Calculated properties

- Ir2FeMo [P4/mmm]: HSE06 V/N 13.3 Å^3/atom
- InCo2Sc [Fm-3m]: r²SCAN V/N 15.4 Å^3/atom
- V2Pd6Au [C2/m]: r²SCAN V/N 14.9 Å^3/atom
- BiCdRbI6 [P312]: SCAN+rVV10 V/N 45.5 Å^3/atom
- InTlCs2Br4 [P2/m]: LDA V/N 37.8 Å^3/atom
- Al5WTi6 [Cmmm]: r²SCAN V/N 16.1 Å^3/atom
- Ga5Pd5Sr2 [Pmmm]: r²SCAN V/N 18.6 Å^3/atom
- P2N7H12Cl [P-1]: r2SCAN+rVV10 V/N 9.2 Å^3/atom
- CuEr3GeS7 [P63]: r²SCAN V/N 20.0 Å^3/atom
- La2FeRhGe4 [Amm2], -0.75% biaxial strain in the (010) plane: MACE-MPA-0 (machine-learned potential) V/N 20.3 Å^3/atom
- GeBiTe2Se [C2]: BEEF-vdW V/N 35.8 Å^3/atom
- Pd2PtMg [P4/mmm], +2% (001) biaxial strain: LDA V/N 14.7 Å^3/atom
- ZnAg3 [I4/mmm]: PBEsol V/N 16.0 Å^3/atom
- Mo2WTaS8 [P3m1], +1% (0001) biaxial strain: HSE06+D3(BJ) V/N 17.3 Å^3/atom
- Zn2AuCaSi [I4mm], [100] axis strained uniaxially by -1.2%: r²SCAN V/N 18.5 Å^3/atom
- K3Cu(CN)4 (potassium tetracyanocuprate(I)) [R3c]: r²SCAN V/N 19.1 Å^3/atom